First-principles data

compound  space group  case  theory  remark  result
orthorhombic Ge1 Mg2 Se4  Pnma, #62  Ge-on-Se antisite defect (Ge_Se), 8d: 0.17, 0.52, 0.25  r2SCAN with HSE06 band edges  -  PL FWHM (300 K, hole capture, initial charge +1) 0.41 eV
rhombohedral As1 F6 K1  R-3m, #166  substitutional Si on the As site (Si_As)  r2SCAN with HSE06 band edges  further charges may be stable  emission FWHM at 300 K for electron capture in charge state 0 1.05 eV